Computed values

Calculations on Au3In2Ga (Cmcm) with DFT (r2SCAN) yield a cell volume V (24 atoms) of 499.7 Å³. With rev-vdW-DF2, we obtain for WSeTe (Pnnm) a conventional cell volume of 277.3 Å³ and a number of atoms in the cell of 12.